Simulation summary

Formula, Symmetry, System, Theory, Spin splitting of the conduction band edge (r2SCAN+G0W0) [eV], VBM spin splitting from G0W0 with an r2SCAN starting point [eV]
calcite-type VBO3, R-3c, start: r²SCAN, G₀W₀@r2SCAN, 1.33, 2.98